Calculated properties

## amorphous Ag21Sb7S72
r2SCAN+rVV10 results
remark: a learned potential made the glass; its conductivities tend to be high
Cahill-Pohl minimum thermal conductivity at 300 K: 0.41 W/(m K)
Cahill-Pohl minimum thermal conductivity at high temperature: 0.42 W/(m K)
longitudinal speed of sound: 3.03 km/s
transverse speed of sound: 1.52 km/s

## amorphous Ge32Te50Se13S5
r2SCAN+rVV10 results
remark: a learned potential made the glass; its conductivities tend to be high
Cahill-Pohl minimum thermal conductivity at 300 K: 0.26 W/(m K)
Cahill-Pohl minimum thermal conductivity at high temperature: 0.26 W/(m K)
longitudinal speed of sound: 2.30 km/s
transverse speed of sound: 1.24 km/s